Calculated properties

r2SCAN+rVV10 run on monoclinic UCaBr6 [C2/c] finished: average QTAIM charge of Ca = 1.56 e, average QTAIM charge of U = 2.22 e, average QTAIM charge of Br = -0.63 e
r2SCAN+rVV10 run on tetragonal Sn2KBr5 [I4/mcm] finished: average QTAIM charge of K = 0.86 e, average QTAIM charge of Sn = 1.18 e, average QTAIM charge of Br = -0.65 e
r²SCAN run on β-K2SO4-type caesium selenate finished: average QTAIM charge of Cs = 0.90 e, average QTAIM charge of Se = 2.91 e, average QTAIM charge of O = -1.18 e
r2SCAN+rVV10 run on monoclinic ZrF4·3H2O [P2_1/c] finished: average QTAIM charge of Zr = 2.88 e, average QTAIM charge of O = -1.26 e, average QTAIM charge of H = 0.65 e, average QTAIM charge of F = -0.76 e